First-principles data

| formula | symmetry | system | method | remark | result |
|---|---|---|---|---|---|
| Ca2InIrO6 | P21/c | - | r2SCAN | - | K/μ 2.41; longitudinal wave speed cL 6.19 km s⁻¹; shear-wave speed cs 3.20 km s⁻¹; mean acoustic wave velocity 3.58 km s⁻¹; Debye temperature θD 463 K; minimal lattice thermal conductivity (k_min) 1.3 W/m-K |
| barium lanthanum telluride (BaLa₂Te₃) | No. 164 | - | PBEsol + SOC | - | phonon energy at which the cumulative resistivity at 77 K reaches 50% of its total 9.7 meV |
| rubidium yttrium copper sulfide (RbY₂CuS₄) | No. 63 | mobile electrons | HSE06 + SOC | - | Seebeck coefficient at room temperature and a carrier concentration of 1e+18 cm⁻³ -465 μV/K; Seebeck coefficient at room temperature and a carrier concentration of 1e+19 cm⁻³ -271 μV/K; Seebeck coefficient at room temperature and a carrier concentration of 1e+20 cm⁻³ -106 μV/K; Seebeck coefficient at room temperature and a carrier concentration of 1e+21 cm⁻³ -23 μV/K |
| hafnium sulfide (HfS₂) | No. 12 | - | GLLB-SC | doubtful | average electron effective mass 0.59 mₑ |